Computed values

r2SCAN meta-GGA predicts that Mg5N3O3Ta (#1) has a total spin moment per formula unit of 0.00 μB. HSE06 hybrid DFT predicts that Fe13Ir3 (#123) has a total spin moment per formula unit of 40.65 μB. HSE06 hybrid DFT gives SrTeO4 (P2/c) a total spin moment per formula unit of 0.00 μB. rev-vdW-DF2 gives MoVTe4 (P-6m2) a total spin moment per formula unit of 0.87 μB. r2SCAN meta-GGA gives C8Si5V3 (#156) (remark: another spin order may be lower) a total spin moment per formula unit of 2.85 μB. HSE06+D3 gives AgInSe3Zn (#8) a total spin moment per formula unit of 0.00 μB. r²SCAN+D3(BJ)-ATM gives W3ReS5Se3 (P3m1) (remark: another spin order may be lower) a total spin moment per formula unit of 0.76 μB. r2SCAN meta-GGA predicts that Cs6Ni3Sb2P4 (Cmcm) has a total spin moment per formula unit of 0.00 μB. mBEEF predicts that CoNi8CuSn2 (P3m1) (remark: another spin order may be lower) has a total spin moment per formula unit of 4.37 μB. r2SCAN meta-GGA gives Cs2F6Pt (#164) a total spin moment per formula unit of 0.00 μB. r²SCAN+U gives BaCu3MnNi3O28P8 (#3) a total spin moment per formula unit of 0.00 μB. DFT-LDA predicts that L12 Ni3Pt (Pm-3m) has a total spin moment per formula unit of 2.33 μB. HSE06+D3 predicts that NiS4 (P2/m) has a total spin moment per formula unit of 0.85 μB. r²SCAN+rVV10 predicts that B3CCa5N5 (#107) has a total spin moment per formula unit of 0.00 μB. HSE06 hybrid DFT predicts that Fe5Co3Pd2 (P4/mmm) (remark: another spin order may be lower) has a total spin moment per formula unit of 22.14 μB. r²SCAN+rVV10 gives PbTe (#166) a total spin moment per formula unit of 0.00 μB. r²SCANh predicts that Cl6Cs2CuMn (#139) (remark: the magnetic order is undecided) has a total spin moment per formula unit of 4.0 μB. r2SCAN meta-GGA gives Ta2AlSi2 (P4/mbm) a total spin moment per formula unit of 0.00 μB. r²SCAN+U+rVV10 gives Br2Cl4FeMo (#15) a total spin moment per formula unit of 0.00 μB. r²SCAN+rVV10 gives CdMg2Se2Te (#31) a total spin moment per formula unit of 0.00 μB. revTPSS predicts that N4Sc4Zr (#12) has a total spin moment per formula unit of 0.00 μB. r2SCAN meta-GGA predicts that MnOs (#51) has a total spin moment per formula unit of 0.00 μB. r2SCAN meta-GGA predicts that VFe9Co2Si4 (R-3m) has a total spin moment per formula unit of 18.74 μB. PBEsol+SOC gives Br6Na3Sm (#148) (remark: other calculations of this phase find no net moment) a total spin moment per formula unit of 4.98 μB.